Ca2GaAl7 (space group P4mm) | DFT (r2SCAN) | V_zz(Ga): -1.45 ×10²¹ V/m² | quadrupole asymmetry parameter for gallium: 0.00 | magnitude of the Ga quadrupole coupling constant: 5.99 MHz | highest Ga NQR frequency: 2.99 MHz
cubic CoRuHfSc (space group F-43m) | hybrid DFT (HSE06) | mean atomic volume: 16 Å³ per atom
Fe5Co2 (space group I4/mmm) | DFT (r2SCAN) | normalized volume derivative of the magnetic moment, (V/M)(dM/dV): 0.45 | modulus of hydrostatic compression: 194 GPa
Ag2RhMg3, (101) thin film, about 9 Å thick (on the ordered crystal's own axes), with Zn for the outermost Ag | DFT-PBEsol | work function Φ: 3.7 eV
InGa2Al3As6 (space group P3m1), on the lattice of InGa2Al3P6 | DFT (r2SCAN) | calculated energy gap: 1.2 eV
tetragonal GaAg5Mg (space group P4/mmm) | DFT (r2SCAN) | ε_2^inter(0.5 eV): 46 | ε_2^inter(0.75 eV): 27 | ε_2^inter(1 eV): 24 | ε_2^inter(1.25 eV): 19 | ε_2^inter(1.5 eV): 14 | ε_2^inter(2 eV): 6.7
cubic AlFe4Nb (space group F-43m) | DFT (r2SCAN) | minimum Fe–Fe interatomic distance: 2.39 angstrom | minimum Fe–Al interatomic distance: 2.81 angstrom | minimum Nb–Fe interatomic distance: 2.82 angstrom
Sc3CBi (space group Pm-3m) | DFT (r2SCAN) | Fermi-level density of states: 0.63 per eV per atom
Hf3Si (space group I-4), (110) surface, 7.6 Å film | hybrid DFT (HSE06) | calculated energy gap: 0.0 eV
C16H12K2O6 (space group P21/c), F on O's site, site 4e at 0.08 0.66 0.32, in equilibrium with the phases into which the crystal would decompose | r2SCAN+rVV10 with HSE06 band edges | defect formation enthalpy with the Fermi energy at midgap: 1.99 eV
Co(0001)/HfSiO4(100) interface | r2SCAN+rVV10 with HSE06 band edges | barrier height Φ_Bn: 2.69 eV
rhombohedral Bi6TeO12 (space group R-3), Te interstitial | hybrid DFT (HSE06) | (4+/6+) transition level above the valence band: 1.48 eV | (4+/6+) transition level below the conduction band: 2.05 eV | (2+/4+) transition level above the valence band: 1.61 eV | (2+/4+) transition level below the conduction band: 1.92 eV
monoclinic Ga4FeNaO8 (space group Pm) | r2SCAN+U | formation energy from the elements: -2.1 eV per atom
orthorhombic ordered Sn0.5Si0.5O2 (space group Cmmm), +3% shear strain between [001] and [010] | DFT (r2SCAN) | frequency of the lowest Γ-point optical mode (negative values denote imaginary frequencies): 149.2 1/cm | average κ_L at 300 K: 27.37 W/(m·K) | directionally averaged lattice thermal conductivity at 300 K without isotope scattering: 28.41 W/(m·K)
rhombohedral VMg2Y3S8 (space group R-3m) | DFT (r2SCAN) | one-dimensional rms displacement of Y atoms at 298 K: 0.099 angstrom | one-dimensional rms displacement of Mg atoms at 298 K: 0.105 angstrom | one-dimensional rms displacement of V atoms at 298 K: 0.094 angstrom | one-dimensional rms displacement of S atoms at 298 K: 0.098 angstrom
cubic Sc2LaBaO6 (space group Fm-3m) | DFT (LDA) | formation energy from the elements: -3.4 eV per atom
triclinic lanthanum tantalum oxynitride (LaTaON2) (space group P1) | DFT (r2SCAN) | number of electrons in occupied 5d states per La atom: 1.2 | band center ε_5d − E_VBM of occupied La states: -2.98 eV | number of electrons in occupied 4f states per La atom: 0.2 | band center ε_4f − E_VBM of occupied La states: -1.90 eV | number of electrons in occupied 5d states per Ta atom: 2.5 | band center ε_5d − E_VBM of occupied Ta states: -3.62 eV
Pt(111) (Fm-3m) on MoTe2(0001) (P63/mmc) | r2SCAN+rVV10 | smallest cross-interface atomic separation: 2.59 angstrom | interface dipole: 1.28 eV
triclinic K2In2B2P4O18H2 (space group P-1) | r2SCAN shifted to the HSE06 gap | long-wavelength refractive index: 1.59 | electronic contribution to the dielectric constant: 2.54 | n at 589 nm: 1.60 | Δn(λ → ∞): 0.015 | optical anisotropy Δn (589 nm): 0.015 | Abbe no.: 79
MgMoN2(0001) (P63/mmc) covered by LiB3O5(100) (Pna21) | r2SCAN+rVV10 with HSE06 band edges | barrier height for holes going from LiB3O5 to MgMoN2: -6.10 eV | barrier height for electrons going from MgMoN2 to LiB3O5: 1.03 eV
Na(110)/Al-terminated Ta2AlC(0001) interface | r2SCAN+rVV10 | work of interfacial separation per unit area: 1.14 J/m² | work of adhesion (lesser of the work of separation and twice the metal surface energy): 0.53 J/m² | contact angle (CA): 0 ° | interface spacing: 2.68 angstrom
ZrTiPd2 (space group P21/m) | DFT (r2SCAN) | elastic constant C46: 1.4 GPa
MoCoB (space group Pnma) | DFT (r2SCAN) | vibrational Helmholtz free energy at 50 K: 62 meV atom⁻¹ | vibrational Helmholtz free energy at 100 K: 61 meV atom⁻¹ | vibrational Helmholtz free energy at 200 K: 54 meV atom⁻¹ | vibrational Helmholtz free energy at 298 K: 38 meV atom⁻¹ | vibrational Helmholtz free energy at 600 K: -46 meV atom⁻¹ | vibrational Helmholtz free energy at 1000 K: -215 meV atom⁻¹
orthorhombic YGaB6N8 (space group Pmm2), at 1 GPa | rev-vdW-DF2 | mean atomic volume: 10 Å³ per atom